Simulation summary

formula  space group  theory  vibrational entropy (50 K) [J/(mol K)]  vibrational entropy (100 K) [J/(mol K)]  vibrational entropy (200 K) [J/(mol K)]  vibrational entropy (298 K) [J/(mol K)]  vibrational entropy (600 K) [J/(mol K)]  vibrational entropy (1000 K) [J/(mol K)]
ordered Sb₂Se₂.₂₅S₀.₇₅  P1̄, no. 2  r²SCAN+rVV10  36.0  87.5  160.0  207.0  292.5  355.5
C36 ScFe2  P63/mmc  DFT-r2SCAN  3.3  19.5  55.2  81.6  131.7  169.5
AgHf₂TeO₈  Cmmm, no. 65  DFT-r2SCAN  18  64  160  242  421  568
TlYTe2  R-3m  r²SCAN+rVV10  43.6  95.2  158.4  197.2  266.4  317.2